First-principles data

AgInW₂O₈ (space group P2/c) by r²SCAN => bulk modulus 112 GPa
bixbyite In₂O₃ (space group Ia3̄), +1.2% biaxial strain in the (001) plane by r²SCAN => lowest optical phonon at the zone centre (negative if imaginary) 98.55 cm⁻¹, mean electronic relative permittivity 4.364, long-wavelength refractive index (mean over directions) 2.089 [experiment: unstrained In2O3 (Ia-3): electronic permittivity = 4.08 (single crystal), refractive index = 2.1]
ScHf₃N₄ (space group Pm3̄m) by r²SCAN => shear modulus 185 GPa, Young's modulus 451 GPa
VMn₂Ru₃ (space group P4/mmm) by r²SCAN (remark: metallic, and in good metals electrons carry most of the heat) => bulk over shear modulus 1.94, longitudinal sound speed 6.25 km/s, transverse sound speed 3.46 km/s, mean sound speed 3.85 km/s, Debye temperature 482 K, minimum lattice thermal conductivity 1.3 W/(m K)
RbK₂Ag₃Sb₂ (space group R3̄m) by GGA-PBEsol => shear modulus (Hill average) 11.95 GPa, Young's modulus (Hill average) 30.34 GPa, elastic constant C11 38.77 GPa, elastic constant C12 12.96 GPa, elastic constant C13 13.80 GPa, elastic constant C33 38.87 GPa
CoAuO2 (space group P63/mmc), at 600 K by r²SCAN+U => lattice thermal conductivity (a) 36 W/(m K), lattice thermal conductivity (b) 36 W/(m K), lattice thermal conductivity (c) 18 W/(m K)
C₂₆H₃₄Br₂N₂ (space group P1̄) by r²SCAN+rVV10 => mean Bader charge (C) 0.05 e, mean Bader charge (H) 0.03 e, mean Bader charge (N) -1.08 e, mean Bader charge (Br) -0.11 e
GaTaCl6 (space group R-3) by r²SCAN+rVV10 => electrons per atom (filled shells, Ga 4s) 1.9, band centre from the valence band top (filled shells, Ga 4s) -2.49 eV, electrons per atom (filled shells, Ga 4p) 0.8, electrons per atom (filled shells, Ta 5d) 3.3, electrons per atom (filled shells, Cl 3p) 5.3, band centre from the valence band top (filled shells, Cl 3p) -2.65 eV